First-principles data

* Zr3Ni4 [R-3]: r2SCAN EFG tensor eigenvalue V_zz for Zr 1.94 ×10²¹ V/m², quadrupole asymmetry parameter for zirconium 0.64, magnitude of the Zr quadrupole coupling constant 8.24 MHz, highest pure quadrupole resonance frequency of zirconium 2.31 MHz
* (001) orthorhombic Cl3RbSr surface [Pnma], t_film = 11.4 Å: HISS surface electron affinity χ 1.70 eV